crystal; space group; functional; result
Cu5F8; #12; r2SCAN+U; "distance to the convex hull 109 meV/atom; theoretical density 5.02 g/cm3"
Ba3CuRu2O9; #12; r2SCAN+U; "distance to the convex hull 14 meV/atom; theoretical density 6.94 g/cm3"
SrYAgS3; #62; r²SCAN; "distance to the convex hull 29 meV/atom; E_coh per atom 4.79 eV/atom; theoretical density 4.55 g/cm3"
C15H9F3O2; #4; r2SCAN+rVV10; "distance to the convex hull 294 meV/atom; E_coh per atom 5.32 eV/atom; theoretical density 1.57 g/cm3"
K6O2S; #12; r2SCAN+rVV10; "distance to the convex hull 77 meV/atom; E_coh per atom 2.75 eV/atom; theoretical density 1.80 g/cm3"
KTl2NpF8; #119; r²SCAN; "distance to the convex hull 51 meV/atom; E_coh per atom 4.37 eV/atom; theoretical density 6.34 g/cm3; spin-orbit-corrected formation energy per atom -2.983 eV/atom"
colusite-type Cu13TiSb3S16; -; r²SCAN; "distance to the convex hull 8 meV/atom; E_coh per atom 3.77 eV/atom; theoretical density 4.69 g/cm3; spin-orbit-corrected formation energy per atom -0.429 eV/atom"
La(OH)S; #11; r²SCAN; "distance to the convex hull 0.0 meV/atom; E_coh per atom 5.30 eV/atom; theoretical density 4.22 g/cm3"
LiInMo3O8; #156; r2SCAN+U; "distance to the convex hull 72 meV/atom; theoretical density 6.23 g/cm3"
LiMnF5; Pmmn; r2SCAN+U; "distance to the convex hull 36 meV/atom; theoretical density 3.04 g/cm3"
InGa2CrS6; #15; r²SCAN; "distance to the convex hull 48 meV/atom; E_coh per atom 3.75 eV/atom; theoretical density 4.07 g/cm3"
Sr2Ni3Sn2; #51; r²SCAN; "distance to the convex hull 97 meV/atom; E_coh per atom 3.80 eV/atom; theoretical density 6.18 g/cm3; spin-orbit-corrected formation energy per atom -0.358 eV/atom"